When iron(II) telluride (FeTe) (P63/mmc) is calculated with AM05, the unit cell volume (4 atoms) is 68.48 Å³.